Computed values

Task: estimate the DFT-r2SCAN result for Mg<sub>2</sub>InAsN<sub>4</sub> (Pmn2<sub>1</sub>) (remark: doubtful).
Answer: hole effective mass m<sub>h</sub>* harmonically averaged over directions 1.500 m_0

Q: What does GAM give for CsKS (P4<sub>2</sub>/mmc)?
A: The hole effective mass m<sub>h</sub>* harmonically averaged over directions is 2.320 m_0, the G<sub>VRH</sub> is 4.67 GPa, the polycrystalline Young's modulus (Hill) is 12.69 GPa, the elastic constant C<sub>11</sub> is 22.53 GPa and the elastic constant C<sub>12</sub> is 13.72 GPa.

Task: estimate the DFT-r2SCAN result for Be<sub>3</sub>Mg<sub>3</sub>SeTe<sub>5</sub> (P3m1).
Answer: hole effective mass m<sub>h</sub>* harmonically averaged over directions 0.549 m_0

Q: What does DFT-PBEsol give for Ag<sub>2</sub>MnSnBr<sub>6</sub> (R-3)?
A: The hole effective mass m<sub>h</sub>* harmonically averaged over directions is 0.608 m_0, the largest single-site spin moment (m<sub>max</sub>) is 4.327 μ_B, the magnetocrystalline anisotropy per atom (positive favours an easy axis over an easy plane) is -0.008 meV atom⁻¹, the E<sub>MCA</sub>/V (easy axis positive) is -0.045 MJ/m³ and the M<sub>orb</sub> for the most magnetic atomic species is 0.013 μ_B.

Q: What does DFT-PBEsol give for InGa<sub>4</sub>AlP<sub>6</sub> (Pmm2) (+3% uniaxial strain along [001])?
A: The hole effective mass m<sub>h</sub>* harmonically averaged over directions is 0.231 m_0, the strain energy is 5.145 meV atom⁻¹ and the tension-positive uniaxial stress is 2.755 GPa.

Q: What does TASK give for CoTiCl<sub>6</sub> (R-3)?
A: The hole effective mass m<sub>h</sub>* harmonically averaged over directions is 2.782 m_0 and the largest single-site spin moment (m<sub>max</sub>) is 2.656 μ_B.

Q: What does r²SCAN+rVV10 give for W<sub>2</sub>Mo<sub>2</sub>Se<sub>3</sub>Te<sub>5</sub> (P3m1) (-3% biaxial strain in the (0001) plane) (remark: doubtful)?
A: The hole effective mass m<sub>h</sub>* harmonically averaged over directions is 0.768 m_0.

Task: estimate the r²SCAN+D3(BJ) result for ordered Hf<sub>0.25</sub>Zr<sub>0.75</sub>S<sub>2</sub> (Pm).
Answer: hole effective mass m<sub>h</sub>* harmonically averaged over directions 0.820 m_0, highest Gamma-point phonon wavenumber of the calculated cell 351.2 cm⁻¹ and alloy formation enthalpy from the R-3m parent compounds HfS<sub>2</sub> and ZrS<sub>2</sub> 0.562 meV atom⁻¹

Q: What does DFT-PBEsol give for FrK<sub>2</sub>AgAu<sub>2</sub>Bi<sub>2</sub> (C2/m) (remark: doubtful)?
A: The hole effective mass m<sub>h</sub>* harmonically averaged over directions is 0.253 m_0.

Q: What does DFT-PBEsol give for CsZnInCl6 (P312) (remark: doubtful)?
A: The hole effective mass m<sub>h</sub>* harmonically averaged over directions is 2.997 m_0.

Q: What does DFT-PBEsol give for Ca4N2ClI (R-3m)?
A: The hole effective mass m<sub>h</sub>* harmonically averaged over directions is 0.565 m_0, the G<sub>VRH</sub> is 38.98 GPa, the polycrystalline Young's modulus (Hill) is 96.04 GPa, the elastic constant C<sub>11</sub> is 127.8 GPa and the elastic constant C<sub>12</sub> is 36.94 GPa.

Q: What does DFT-PBEsol give for BeNaAgSiSe<sub>4</sub> (I-4)?
A: The hole effective mass m<sub>h</sub>* harmonically averaged over directions is 1.182 m_0, the G<sub>VRH</sub> is 12.58 GPa, the polycrystalline Young's modulus (Hill) is 34.76 GPa, the elastic constant C<sub>11</sub> is 81.18 GPa, the elastic constant C<sub>12</sub> is 44.24 GPa and the elastic constant C<sub>13</sub> is 43.80 GPa.